First-principles data

## PaNi2OsBe2 in Cmmm, species: Mg, start: crystal
LDA results
−ΔE for reaction with Mg(s): 0.00 eV per Mg atom
weight gain in the first step of magnesium uptake: 0.0 %

## Hf4C3O in Cmmm
r²SCAN results
remark: the crystal is unstable
−ΔE for reaction with Mg(s): 0.80 eV per Mg atom